C21H15FO [C2] by r²SCAN+rVV10 -> formation energy -0.08 eV per atom
GeP [R3m], absolute temperature 300 K by r²SCAN+rVV10 -> a-axis lattice thermal conductivity of a single 100 nm grain 25 W/m-K, intragrain lattice thermal conductivity along b for a grain size of 100 nm 25 W/m-K, κ_L ∥ c (within one 100 nm grain) 1.1 W/m-K
Au3ScO6 [P-1] by r2SCAN -> mean LO phonon frequency ω_LO 47 meV
TiW3 [Fm-3m] by r2SCAN -> orientation-averaged linear CTE (1000 K) 5.9 ppm/K, orientation-averaged linear CTE (1300 K) 6.0 ppm/K
MgBe2P2 [P-3m1] by r2SCAN -> formation energy -0.57 eV per atom
Sc3RuCu2 [P4/mmm] by r2SCAN -> Sc 3d projected DOS at the Fermi level (states/eV per Sc atom) 0.64, Ru 4d projected DOS at the Fermi level (states/eV per Ru atom) 0.26, Cu 3d projected DOS at the Fermi level (states/eV per Cu atom) 0.10
EuCu2Ga3 [P6/mmm], Mössbauer hyperfine parameters of 151Eu by r2SCAN -> isomeric shift of Eu referred to EuF3 -8.5 mm/s, electric quadrupole interaction parameter eQV_zz for europium 9.54 mm/s, EFG tensor eigenvalue V_zz for Eu 7.59 ×10²¹ V/m², Eu-site field-gradient asymmetry parameter 0.00
NiSi [Pmmn] by r2SCAN -> modulus of elasticity in shear 81 GPa, Young's modulus of elasticity 212 GPa [expt.: NiSi (Pnma): Young's modulus = 132 GPa (average for polycrystalline thin film)]
VCr2Rh5 [I4/mmm] by r2SCAN (remark: metallic, and in good metals electrons carry most of the heat) -> Pugh ratio (K/G) 1.78, speed of sound (longitudinal) 6.07 km s⁻¹, shear wave velocity 3.44 km s⁻¹, Debye velocity 3.83 km s⁻¹, Debye temperature 478 K, κ_min 1.3 W/m-K
NbFeRuAl [F-43m], absolute temperature 300 K by r2SCAN -> frequency ω at which the normalized cumulative κ_L reaches 50% 126 1/cm, frequency ω at which the normalized cumulative κ_L reaches 90% 245 1/cm
Cs5AgAs2 [R-3m] by r²SCAN+rVV10 shifted to the HSE06 gap -> index of refraction at 589 nm for light polarized perpendicular to the c-axis 3.11, c-axis refractive index at 589 nm 3.59
PbBiO(PO4) [P-1], absolute temperature 300 K by r2SCAN -> frequency ω at which the normalized cumulative κ_L reaches 50% 33 1/cm, frequency ω at which the normalized cumulative κ_L reaches 90% 286 1/cm
Rb2KEuF6 [P21/c] by r2SCAN -> mean Bader atomic volume of rubidium 27.3 Å3, mean Bader atomic volume of potassium 19.4 Å3, mean Bader atomic volume of europium 15.2 Å3, mean Bader atomic volume of fluorine 18.7 Å3
Ba2FeAs2O6 [C2/m] by HSE06 -> calculated minimum direct band gap 3.12 eV
PbFCl-type ZrOS by HSE06 -> calculated band gap 1.60 eV
In2Ga2AlP5 [Imm2] by PBEsol -> frequency of the lowest Γ-point optical mode (negative values denote imaginary frequencies) 60.37 1/cm, average ε_∞ 10.37, n_∞ (orientational average) 3.220
SnO on PtTeS by r²SCAN+rVV10 with HSE06 band edges (remark: this method failed a lab check: barrier for holes) -> band offset VBM(bottom layer) − VBM(top layer) 0.173 eV
monolayer ZrSe3 on Td-WTe2 by r²SCAN+rVV10 -> unrelaxed separation energy per unit area 0.272 J/m2, vertical separation d_z at the interface 3.44 Å, work function Φ of the contact 4.71 eV, E_vac(with sheet) − E_vac(without sheet) 0.200 eV
In4Se3 [Pnnm] by HSE06 + spin-orbit coupling -> undoped Seebeck coefficient α at room temperature (scattering rate ∝ DOS) -698 uV/K, undoped Seebeck coefficient α at 600 K (scattering rate ∝ DOS) -394 uV/K, undoped Seebeck coefficient α at 900 K (scattering rate ∝ DOS) -302 uV/K
Zn2GaO2N [P63mc] by HSE06 -> formation energy -1.21 eV per atom
Sr3RuO6 [C2/m] by TM -> net magnetization 0.20 μB/atom
Li4Lu2O5 [Cmmm] by r2SCAN -> electron band mass 0.70 m_e
Ta6PtSn [Pm-3] by LDA -> N(E) within ~0.4 eV of E_F 1.125 states/eV per atom
V12WAl3 [Pmmm] by r2SCAN -> shortest V–V distance 2.26 Å, nearest-neighbour bond length d(V–Al) 2.66 Å, nearest-neighbour bond length d(V–W) 2.67 Å